Computed values

formula, symmetry, system, functional, remark, mean density of states in a window of roughly ±0.2 eV centred on EF [states/eV per atom]
LaIrSn3, I4mm, "(100) surface, 9.5 Å film", HSE06, doubtful, 0.388
tetragonal LuCoSi (lutetium cobalt silicide), P4/nmm, -, MS0, -, 0.463